Calculated properties

Calculations on PrNiC2 (praseodymium nickel carbide) (Amm2) with r²SCAN yield a unit cell volume (Z = 2) of 106.7 Å³. Calculations on intermetallic LuTiAl6 (P-6m2) with PET-OMat-S (machine-learned potential) yield a unit cell volume (8 atoms) of 137.7 Å³ and a volume per atom of 17.22 Å³. With r²SCAN, we obtain for V3PtC (Pm-3m) a unit cell volume (Z = 1) of 62.25 Å³. With GGA-PBEsol, we obtain for Au5Ge (C2/m) a unit cell volume of 206.0 Å³, a number of atoms in the cell of 12 and a volume per atom of 17.16 Å³.